Computed values

| Formula | Symmetry | Theory | Result |
|---|---|---|---|
| ordered Zr₀.₅Ti₀.₅O₂ | No. 166 | rigid-ion Morse (force field) | unit cell volume (hexagonal axes) 189.4 Å³; number of atoms in the cell 18 |
| MnRu₂Se₅ | No. 4 | r2SCAN | unit cell volume 1548 Å³; number of atoms in the cell 80 |